{"compound": "BiIn4Te3", "space_group": "I4/mmm", "method": "r2SCAN+rVV10", "minimum In–Te interatomic distance [Å]": 3.09, "minimum Bi–In interatomic distance [Å]": 3.10}
{"compound": "monoclinic C16H18", "space_group": "C2/c, no. 15", "method": "r2SCAN+rVV10", "minimum C–H interatomic distance [Å]": 1.09, "C–C nearest-neighbor distance [Å]": 1.39}
{"compound": "double perovskite Cs2AgAsBr6", "method": "r2SCAN+rVV10", "minimum As–Br interatomic distance [Å]": 2.65, "minimum Ag–Br interatomic distance [Å]": 2.78, "minimum Cs–Br interatomic distance [Å]": 3.84}
{"compound": "monoclinic HfCl4 (hafnium tetrachloride)", "space_group": "C2/c, no. 15", "method": "r2SCAN+rVV10", "minimum Hf–Cl interatomic distance [Å]": 2.31}
{"compound": "Eu2NiH6", "space_group": "I4/mmm", "method": "r2SCAN meta-GGA", "minimum Ni–H interatomic distance [Å]": 1.57, "minimum Eu–H interatomic distance [Å]": 2.34}
{"compound": "triclinic KHg2AuCl8", "space_group": "P-1, no. 2", "method": "r2SCAN+rVV10", "minimum Au–Cl interatomic distance [Å]": 2.30, "minimum Hg–Cl interatomic distance [Å]": 2.31, "minimum K–Cl interatomic distance [Å]": 3.00}
{"compound": "tetragonal Ni12GaSb3", "space_group": "P4/mmm, no. 123", "method": "r2SCAN meta-GGA", "minimum Ni–Ga interatomic distance [Å]": 2.50, "Ni–Ni nearest-neighbor distance [Å]": 2.50, "minimum Ni–Sb interatomic distance [Å]": 2.58}
{"compound": "tetragonal AgAu2GeTe4", "space_group": "I-42m, no. 121", "method": "r2SCAN+rVV10", "minimum Ge–Te interatomic distance [Å]": 2.64, "minimum Au–Te interatomic distance [Å]": 2.69, "minimum Ag–Te interatomic distance [Å]": 2.75}
{"compound": "BaMn2AmO5", "space_group": "P4/mmm", "method": "r2SCAN+U", "minimum Mn–O interatomic distance [Å]": 2.02, "minimum Am–O interatomic distance [Å]": 2.47, "minimum Ba–O interatomic distance [Å]": 2.81}
{"compound": "rhombohedral Ca2AcUO6", "space_group": "R3, no. 146", "method": "r2SCAN+U", "minimum U–O interatomic distance [Å]": 2.17, "minimum Ca–O interatomic distance [Å]": 2.30, "minimum Ac–O interatomic distance [Å]": 2.44}
{"compound": "tetragonal MnFeAlSi", "space_group": "I-4m2, no. 119", "method": "r2SCAN meta-GGA", "minimum Fe–Al interatomic distance [Å]": 2.59, "minimum Mn–Al interatomic distance [Å]": 2.59, "minimum Mn–Si interatomic distance [Å]": 2.59}
{"compound": "Ba2Ga3Al5", "space_group": "P-4m2", "method": "r2SCAN meta-GGA", "minimum Ga–Al interatomic distance [Å]": 2.65, "Ga–Ga nearest-neighbor distance [Å]": 2.68, "Al–Al nearest-neighbor distance [Å]": 2.72, "minimum Ba–Ga interatomic distance [Å]": 3.47}
{"compound": "AgIn2AsS2", "space_group": "I-4m2", "method": "r2SCAN+rVV10", "minimum In–S interatomic distance [Å]": 2.51, "minimum Ag–S interatomic distance [Å]": 2.54, "minimum In–As interatomic distance [Å]": 2.60}
{"compound": "monoclinic Ca3Ag4Sn7", "space_group": "C2/m, no. 12", "method": "r2SCAN meta-GGA", "minimum Ag–Sn interatomic distance [Å]": 2.69, "Sn–Sn nearest-neighbor distance [Å]": 2.87, "minimum Ca–Sn interatomic distance [Å]": 3.31, "minimum Ca–Ag interatomic distance [Å]": 3.34}
{"compound": "Sc8FeAg2", "space_group": "C2/m", "method": "r2SCAN meta-GGA", "minimum Sc–Fe interatomic distance [Å]": 2.61, "minimum Sc–Ag interatomic distance [Å]": 2.71}
{"compound": "ScMg2Pd2Zn2", "space_group": "C2/m", "method": "r2SCAN meta-GGA", "minimum Pd–Zn interatomic distance [Å]": 2.61, "minimum Mg–Pd interatomic distance [Å]": 2.74, "minimum Sc–Pd interatomic distance [Å]": 2.77}